Simulation summary

Within r2SCAN+rVV10, Mg2SeS in P-4m2 is found to have a magnetic moment of 0.00 μB per formula unit. Within DFT-PBEsol, Sn2CdHf9 in #123 is found to have a total magnetic moment per formula unit of 0.00 μB. Within DFT (r2SCAN), MgCO6S in #44 is found to have a total spin moment of 0.00 μB/formula unit. Co3Si in #63 was studied in DFT (r2SCAN), where its magnetic moment per formula unit equals 3.37 μB. Within SOGGA11-X, copper trifluoride (CuF3) in #12 (remark: other calculations of this phase find no net moment) is found to have a magnetic moment of 2.0 μB/formula unit. Cr3TiCu2S8 in #166 was studied in DFT-PBEsol, where its magnetic moment equals 7.95 μB per formula unit. Within DFT (r2SCAN), MoMgN2 in #166 is found to have a net moment per formula unit of 0.00 μB. Within DFT (r2SCAN), Bi2Sn8HgIr9 in #164 is found to have a magnetic moment of 0.00 μB per formula unit. warwickite-type MgGaO4B was studied in r2SCAN+rVV10, where its total magnetic moment per formula unit equals 0.00 μB. Within DFT (r2SCAN), Cu4Fe in #166 is found to have a magnetic moment of 0.00 μB per formula unit. TiCsTe2 in #15 was studied in DFT (r2SCAN) (remark: the magnetic order is undecided), where its total magnetic moment equals 1.0 μB/formula unit. Al8Fe4Th in #139 was studied in DFT (r2SCAN) (remark: other calculations of this phase find no net moment), where its net magnetic moment equals 6.57 μB per formula unit. Within r2SCAN+rVV10, CrC7O5NHF2 in P-1 is found to have a net magnetic moment of 0.00 μB per formula unit. Within rMS-RPBEl, Ni7Ga in I4/mmm (remark: another spin order may be lower) is found to have a total magnetic moment per formula unit of 3.53 μB. Within DFT (r2SCAN), CsRbTa4O10F2 in I-4m2 is found to have a magnetic moment of 0.00 μB/formula unit. Fe2CdBa3O6 in #12 was studied in DFT-PBE (remark: another spin order may be lower), where its magnetic moment equals 6.78 μB/formula unit. PdPt2Fe3 in #10 was studied in DFT-PBEsol (remark: another spin order may be lower), where its total spin moment equals 9.65 μB per formula unit. Within DFT-PBEsol, VSn2MoO8 in Imm2 (remark: another spin order may be lower) is found to have a total magnetic moment of 2.99 μB per formula unit. Within DFT (r2SCAN), Ba2ZnF6 in I4/mmm is found to have a total spin moment of 0.00 μB per formula unit. Cs2HgAs2 in Pbcn was studied in HSEsol, where its magnetic moment per formula unit equals 0.00 μB. Within DFT (r2SCAN), Fe2Pt3PdNi2 in Pmm2 (remark: another spin order may be lower) is found to have a magnetic moment of 10.06 μB per formula unit. Within r2SCAN+U, V3Ir2RhO12 in #44 is found to have a net magnetic moment of 0.00 μB/formula unit. Within DFT-PBEsol, HfCrN2 in #123 (remark: another spin order may be lower) is found to have a total magnetic moment per formula unit of 2.79 μB. Within r2SCAN+rVV10, Bi15RuSc32Sb16 in #221 is found to have a net magnetic moment of 0.00 μB per formula unit.